DFT results

1. KZnSb (space group P-6m2): r2SCAN+rVV10 density-of-states mass of conduction electrons 1.4 mₑ, effective density of states at the conduction band edge at 300 K 4.2e+19 cm⁻³, gap to the next-higher conduction band 1.07 eV, hole effective mass 0.35 mₑ, m*_DOS,h 0.98 mₑ, N_V (300 K) 2.4e+19 cm⁻³
2. tetragonal Mg₂O₄V (space group I4₁/amd): r2SCAN+U in-plane (ab) hole effective mass 4.6 mₑ, hole effective mass along [001] 3.6 mₑ
3. Ru2AlSi (space group P4/mmm): DFT-r2SCAN (remark: metallic, and in good metals electrons carry most of the heat) ratio of bulk modulus to shear modulus 1.86, speed of sound (longitudinal) 7.19 km s⁻¹, shear wave velocity 4.03 km s⁻¹, average elastic wave velocity v_m 4.48 km s⁻¹, Debye characteristic temperature 572 K, minimum lattice thermal conductivity κ_min 1.6 W/m-K
4. tetragonal BCaLiN₂ (space group I-4m2): AM05+U cell volume per atom 16.1 Å³ per atom
5. BaAg2GeSe4 (space group I222): r2SCAN+rVV10 slope of ω(P) for the highest-energy phonon 5.2 cm-1/GPa, mode Grüneisen parameter γ(ω_max) 0.70, min. Grüneisen γ (modes ≥ 50 cm-1) -0.8, K 37 GPa
6. orthorhombic AsCa₂PZn (space group Cmc2₁), Vac_{As}⁰ defect, As-rich: DFT-r2SCAN E_f (unrelaxed) 3.74 eV, change in total magnetization 1 μ_B
7. orthorhombic HfSe₅Y₂ (space group Pnma): DFT-r2SCAN density-of-states mass of conduction electrons 0.75 mₑ, effective density of states at the conduction band edge at 300 K 1.6e+19 cm⁻³, gap to the next-higher conduction band 0.26 eV, hole effective mass 0.64 mₑ, m*_DOS,h 0.63 mₑ, N_V (300 K) 1.3e+19 cm⁻³
8. rhombohedral AuGaK₂ (space group R3m): rev-vdW-DF2 ρ 3.75 g/cm³, energy relative to competing phases 39 meV atom⁻¹, DOS(E_F) 0.60 per eV per atom
9. orthorhombic BCoMn (space group Pnma), (112) surface plane: DFT-r2SCAN surface energy per unit area 2.44 J m⁻²
10. Cs2MnSn3O8 (space group R3m): r2SCAN+U convex hull distance ΔE_hull 0.0 meV atom⁻¹, ρ 5.23 g/cm³, DFT+SOC formation energy -1.919 eV atom⁻¹
11. cubic stannic selenite (space group Pa-3): DFT-r2SCAN one-dimensional rms displacement of Sn atoms at 0 K 0.034 Å, one-dimensional rms displacement of Se atoms at 0 K 0.041 Å, one-dimensional rms displacement of O atoms at 0 K 0.066 Å
12. tetragonal AlGa₂Te₄ (space group I-42m): DFT-r2SCAN (remark: doubtful: it relaxed to a cell whose proportions differ from the given one's by over 8%) density of electronic states g(E) within roughly 0.4 eV on either side of the Fermi level 0.320 states/eV per atom